According to r2SCAN+rVV10, a Nb(111)/In₄Sn₃O₁₂(001) stack (remark: this method failed a lab check: work of separation) has a work of separation of 3.83 J/m².
At the r2SCAN+rVV10 level, P-4m2 InGaSb2(112) [zincblende (110)] on I-42d AgGaTe2(110), fit 2 shows a work of separation of 0.94 J/m², a shortest distance across of 2.64 Å and an interface dipole of -0.18 eV.